At the r2SCAN level, V₄SiC₃ in P6₃/mmc shows a conventional cell volume (Z = 2) of 161.3 Å³.

At the PBE0 level, In₂GaAsP₂ in I4̄m2 (remark: doubtful: the cell isn't fully relaxed) shows a conventional cell volume of 295.9 Å³ and a number of atoms in the cell of 12.

According to SevenNet-0 (machine-learned potential), Al₂GaB₂P₅ in Cm has a conventional cell volume of 335.0 Å³ and a number of formula units Z of 2.

According to r2SCAN, U2Ni2In in P4/mbm has a conventional cell volume of 197.0 Å³ and a number of atoms in the cell of 10.

At the HSE06 level, CdIn₂S₄ in I4/m shows a conventional cell volume of 375.5 Å³, a number of formula units Z of 2 and a volume per atom of 26.82 Å³.

According to r2SCAN, Pd₆GeSi₂ in P6̄ has a conventional cell volume of 129.9 Å³ and a number of atoms in the cell of 9.

At the PET-OMAD-S (machine-learned potential) level, BaSrSi₄ in P2/m shows a conventional cell volume of 141.9 Å³ and a number of formula units Z of 1.

According to r2SCAN+D4, Ga2SiBr6 in P-1 has a conventional cell volume of 621.9 Å³ and a number of atoms in the cell of 18.

According to HSE06, Ni₂ZrGe₂ in I4/mmm has a conventional cell volume (10 atoms) of 145.8 Å³ and a volume per atom of 14.58 Å³.

According to AM05, pyrite-type MgO₂ has a conventional cell volume (12 atoms) of 114.0 Å³.

According to r2SCAN+rVV10, Li₂SnTe₂ in P3̄m1 has a conventional cell volume (Z = 2) of 265.7 Å³.

At the PBEsol level, Hf in Im-3m shows a conventional cell volume (2 atoms) of 42.82 Å³.

According to LDA, SnO₂ in C2/m has a conventional cell volume (Z = 8) of 338.6 Å³ and a volume per atom of 14.11 Å³.

According to r2SCAN+rVV10, ULMOF-2 (C₁₄H₈Li₂O₄) has a conventional cell volume (Z = 2) of 522.5 Å³.

At the PBE level, In4As3P in P-43m shows a conventional cell volume of 230.4 Å³ and a number of formula units Z of 1.

According to r2SCAN, MgZnZr₂Rh₂ in Imma has a conventional cell volume of 409.2 Å³ and a number of formula units Z of 4.

At the r2SCAN level, Rb₄AgNp₃O₁₂ in Im3̄m shows a conventional cell volume (Z = 2) of 650.4 Å³ and a volume per atom of 16.26 Å³.

At the rVV10 level, B₂NSb in Amm2 shows a conventional cell volume of 421.5 Å³ and a number of atoms in the cell of 24.

At the r2SCAN level, Y₃Ni₄Ga₄ in Immm shows a conventional cell volume (22 atoms) of 373.8 Å³.

According to r2SCAN, Y₂ZnGeO₆ in P2₁/c has a conventional cell volume of 523.2 Å³, a number of formula units Z of 4 and a volume per atom of 13.08 Å³.

According to PBEsol, Sc₄Ag₂ZnCd in C2/m has a conventional cell volume of 623.8 Å³ and a number of formula units Z of 4.

At the r2SCAN+U level, RbCoTeO₆ in P312 shows a conventional cell volume (Z = 1) of 140.0 Å³.

At the PBEsol level, Ba₃NiNb₂O₉ in P6₃/mmc shows a conventional cell volume (Z = 2) of 410.7 Å³.

At the r2SCAN level, LiCaBO₃ in P6̄ shows a conventional cell volume (Z = 4) of 270.7 Å³.

At the SevenNet-l3i5 (machine-learned potential) level, Sb₂GaP₃ in P3m1 shows a conventional cell volume (Z = 1) of 167.3 Å³.

At the PBE level, Zr₃Ge₃N₈ in R3 shows a conventional cell volume (hexagonal axes) of 578.8 Å³ and a number of atoms in the cell of 42.

According to r2SCAN+U, K₄U₃PuO₁₂ in C2/m has a conventional cell volume (40 atoms) of 640.8 Å³.

At the r2SCAN+rVV10 level, C₄H₁₂Br₄Se₂Te in P2₁/c shows a conventional cell volume of 707.5 Å³ and a number of atoms in the cell of 46.

At the r2SCAN level, CuAu-I-type MnNi shows a conventional cell volume of 23.95 Å³ and a number of atoms in the cell of 2.

According to PBE, Rb3Mo2Cl9 in R3m has a conventional cell volume (hexagonal axes) of 1226 Å³ and a number of formula units Z of 3.

At the r2SCAN+U level, SrMg2Mo3O12 in R-3c shows a conventional cell volume (hexagonal axes, Z = 6) of 1813 Å³.

At the r2SCAN+U level, La8Cu7MnO24 in Pm-3m shows a conventional cell volume of 456.4 Å³, a number of atoms in the cell of 40 and a volume per atom of 11.41 Å³.